Calculated properties

Task: estimate the GGA-PBEsol result for trigonal In5GaAs6 [P3m1].
Answer: formation enthalpy -0.19 eV atom⁻¹

Q: What does HSE06 with spin-orbit coupling give for monoclinic Pb2VO2(SeO3)2Cl [P21] (geometry optimized with r2SCAN)?
A: The calculated Eg (direct) is 2.63 eV.